Within DFT (r2SCAN), BaAu$_3$ (space group P6/mmm, hexagonal) is found to have a unit-cell volume of 112.6 Å³ and a number of formula units Z of 1.
Y$_2$Ir$_2$Ga$_3$ (space group C2/m, monoclinic) was studied in DFT (r2SCAN), where its unit-cell volume (Z = 2) equals 263.5 Å³.
Within HISS, CsNa$_2$ScCl$_6$ (space group R3, rhombohedral) is found to have a unit-cell volume (hexagonal axes, 30 atoms) of 862.6 Å³ and a volume per atom of 28.75 Å³.
Within BEEF-vdW, MoSnS2Te2 (space group P-3m1) is found to have a unit-cell volume of 147.9 Å³ and a number of atoms in the cell of 6.
CaNb$_2$O$_6$ (space group C2/m, monoclinic) was studied in hybrid DFT (HSE06) (remark: doubtful: the cells may differ in a second way, such as a distortion that only some of them made, so their differences needn't come from the stated change), where its unit-cell volume (Z = 2) equals 248.0 Å³.
wurtzite GaP was studied in DFT (r2SCAN), where its unit-cell volume (4 atoms) equals 81.00 Å³.
Within DFT (PBEsol), NaIn$_2$TiCl$_6$ (space group R-3, rhombohedral) is found to have a unit-cell volume (hexagonal axes, 30 atoms) of 764.8 Å³ and a volume per atom of 25.49 Å³.
Within DFT (PBEsol), Ba$_3$As$_2$ (space group P-3m1, trigonal) is found to have a unit-cell volume of 182.7 Å³, a number of atoms in the cell of 5 and a volume per atom of 36.54 Å³.
Within r2SCAN+rVV10, RuWO4N (space group Cmmm) is found to have a unit-cell volume of 373.5 Å³ and a number of formula units Z of 4.
RbFeBeAs$_2$ (space group Cmme, orthorhombic) was studied in r2SCAN+rVV10, where its unit-cell volume (20 atoms) equals 430.6 Å³ and its volume per atom equals 21.53 Å³.
Sr$_8$GaGe$_2$ (space group C2/m, monoclinic) was studied in DFT (r2SCAN), where its unit-cell volume (22 atoms) equals 825.7 Å³.
Within DFT (r2SCAN), Pb$_2$Si$_{11}$C (space group Imm2, orthorhombic) is found to have a unit-cell volume of 579.5 Å³ and a number of formula units Z of 2.